formula, symmetry, method, remark, result
Br2 Cl4 Cs2 Nb1, "I4/mmm, #139", SG4, -, unit-cell volume (18 atoms) 580.8 Å³
ordered Sc0.75In0.25N, "C2/m, #12", SevenNet-0 (machine-learned potential), -, unit cell volume 378.4 Å³; number of atoms in the cell 32
S6 Si2 Sn1, "C2, #5", DFT-PBE, -, cell volume V 441.0 Å³; number of atoms in the cell 18
H1 Na1 O8 P2 V1, "Pc, #7", r2SCAN+U, -, unit-cell volume 281.1 Å³; number of atoms in the cell 26
C5H13Cl3N2Mg, P21, r2SCAN+D3(BJ), -, volume of the unit cell 525.5 Å³; number of formula units Z 2; volume per atom 10.95 Å³
Zr3Pt6Fe2Co, C2/m, DFT-r2SCAN, -, unit cell volume 373.3 Å³; number of formula units Z 2
CaY2H4, P-3m1, DFT-r2SCAN, -, conventional cell volume (Z = 1) 110.2 Å³
Na2LiSn3N3, P31m, r2SCAN+rVV10, -, unit cell volume 151.0 Å³; number of atoms in the cell 9
GdIrIn, P-62m, DFT-r2SCAN, -, unit cell volume (Z = 3) 194.0 Å³
manganese(II) metasilicate clinopyroxene, -, DFT-PBEsol, -, unit cell volume (Z = 8) 462.4 Å³; volume per atom 11.56 Å³
Ca1 Nd3 Pt8, "R3m, #160", DFT-r2SCAN, -, "unit cell volume (hexagonal axes, Z = 3) 691.9 Å³; volume per atom 19.22 Å³"
Co1 Fe3 Mn1, "Imm2, #44", DFT-PBEsol, doubtful, volume of the conventional unit cell 101.7 Å³; number of formula units Z 2; volume per atom 10.17 Å³
TaNbCP, P-6m2, DFT-PBEsol, -, cell volume (Z = 1) 64.47 Å³
LaPO4 (lanthanum(III) phosphate), "Cmcm, #63", DFT-r2SCAN, -, unit-cell volume (24 atoms) 336.2 Å³; volume per atom 14.01 Å³
olivine-type dicalcium germanate, -, DFT-r2SCAN, -, cell volume (28 atoms) 404.6 Å³; volume per atom 14.45 Å³
BaH2 (barium dihydride), "P4_2/mnm, #136", r2SCAN+rVV10, -, unit cell volume (Z = 2) 148.4 Å³
S2 Se2 Te1 Zn5, "P-1, #2", PET-OMAD-S (machine-learned potential), -, volume of the unit cell 184.9 Å³; number of formula units Z 1
RbLuTe2, P63/mmc, PET-MAD-S 1.6 (machine-learned potential), -, unit cell volume (8 atoms) 287.1 Å³
Ba2 Cu1 F6, "Cmce, #64", DFT-HSE06, -, unit cell volume 557.0 Å³; number of atoms in the cell 36; volume per atom 15.47 Å³
ordered Ba0.5Ca0.5F, "R-3m, #166", DFT-PBEsol, -, unit cell volume (hexagonal axes) 306.5 Å³; number of atoms in the cell 12
Fe3 Mn2 Ni3 Pt2, "P4/mmm, #123", PET-OMat-S (machine-learned potential), not the ground state, conventional cell volume (Z = 1) 127.9 Å³
Ag1 Al1 P2 S1 Se5, "P1, #1", r2SCAN+D3(BJ)-ATM+SOC, -, volume of the unit cell (10 atoms) 231.5 Å³
La1 Pd1 Si1 Zn2, "I4mm, #107", MACE-MPA-0 (machine-learned potential), -, volume of the unit cell (10 atoms) 191.8 Å³; volume per atom 19.18 Å³
orthorhombic Ba2SiO4, Pnma, SevenNet-0 (machine-learned potential), -, unit-cell volume 466.5 Å³; number of atoms in the cell 28
La1 Rh1 Sn1, "C2/m, #12", DFT-r2SCAN, -, unit-cell volume 293.5 Å³; number of atoms in the cell 12
ordered NbPd2In0.5Ga0.5, "Pmmm, #47", DFT-r2SCAN, -, conventional cell volume (8 atoms) 128.2 Å³; volume per atom 16.03 Å³
C1 O4 Si1, "F-43m, #216", DFT-r2SCAN, -, volume of the conventional unit cell (Z = 4) 317.6 Å³
Rb2Te, P4/nmm, DFT-r2SCAN, -, unit cell volume (6 atoms) 286.3 Å³
As4 Ga1 In4 P1, "I-4m2, #119", PET-OMAD-S (machine-learned potential), -, cell volume V 530.5 Å³; number of formula units Z 2
WSSe, R3m, GFN1-xTB (tight binding), -, unit cell volume (hexagonal axes) 321.1 Å³; number of formula units Z 6
Ga3 Sc4 Si5, "Cm, #8", PET-OMat-S (machine-learned potential), -, cell volume V 418.5 Å³; number of atoms in the cell 24; volume per atom 17.44 Å³
O6 Pd2 Zr1, "P-31m, #162", DFT-r2SCAN, -, unit cell volume (Z = 1) 101.7 Å³